Simulation summary

## B3As2P (space group I-4m2, #119), temperature: 300
Boltzmann equation in r²SCAN results
avg. lattice thermal conductivity (LTC) at 300 K with the r2SCAN meta-GGA: 361.2 W m⁻¹ K⁻¹
r2SCAN BTE phonon thermal conductivity κph in the direction of poorest heat conduction at 300 K: 209.64 W m⁻¹ K⁻¹
κph anisotropy ratio (max/min, 300 K, r2SCAN-BTE): 2.08
mean fractional phonon linewidth at T = 300 K from r²SCAN Boltzmann transport calculations: 0.09 %
off-diagonal share of the lattice thermal conductivity at 300 K from r2SCAN Boltzmann transport: 0.10 %